Computed values

[r2SCAN+rVV10] PtIr2(NH3)10Cl10 [C2/m]: electron effective mass for density of states calculations = 1.4 m_e, N_C (300 K) = 4.2e+19 cm⁻³, energy difference between the first and second conduction bands = 0.46 eV, effective hole mass = 11 m_e, hole density-of-states effective mass = 9.4 m_e, effective density of states in the valence band at 300 K = 7.3e+20 cm⁻³
[r2SCAN with HSE06's shift] a-As44Se27S29 (at.%) (remark: a learned potential made the glass): refractive index (1550 nm) = 2.662
[DFT-HSE06] monoclinic HfO2 [P21/c], La on Hf's site next to Si on Hf's site: acceptor level (0/-) above E_v = 1.24 eV, acceptor level (0/-) below E_c = 4.45 eV
[DFT-r2SCAN] strontium magnesium gallium silicide SrMgGa2Si [Imm2]: absorption cross section per particle volume (C_abs/V) for a small sphere immersed in water, 400 to 700 nm = 11 μm²/μm³, absorption cross section per particle volume (C_abs/V) for a small sphere immersed in water, 700 to 1350 nm = 5.6 μm²/μm³
[HSE06+SOC] magnesium scandium rhodium oxide MgScRhO4 [Imma], conduction electrons: absolute Seebeck coefficient S(T = 600 K) at doping level N = 1e+18 cm⁻³ = -554 μV/K, absolute Seebeck coefficient S(T = 600 K) at doping level N = 1e+19 cm⁻³ = -359 μV/K, absolute Seebeck coefficient S(T = 600 K) at doping level N = 1e+20 cm⁻³ = -192 μV/K, absolute Seebeck coefficient S(T = 600 K) at doping level N = 1e+21 cm⁻³ = -107 μV/K
[DFT-r2SCAN] Aurivillius-phase Bi2W2O9 [Pbcn]: ΔH_f = -1.99 eV/atom
[r2SCAN+rVV10 with HSE06 band edges] monolayer TiS3 on NbC(100) (remark: the sheet didn't stay whole; this method failed a lab check: a barrier's change between two contacts, against spectra): Schottky barrier Φ_n = 0.107 eV, Schottky barrier Φ_p = 1.008 eV
[DFT-r2SCAN] V5Ge3C [P63/mcm]: C 2p orbital occupancy per atom = 3.2, barycentre of the filled part of the C 2p band referenced to the Fermi energy = -4.61 eV